1. Ti12Bi13La3O48 [P1, no. 1]: r2SCAN electron density of states mass 1.5 m_e, effective density of conduction states at 300 K 4.5e+19 per cm³, distance to the next conduction band 0.18 eV, hole mass 8.2 m_e, hole density of states mass 7.7 m_e, effective density of valence states at 300 K 5.3e+20 per cm³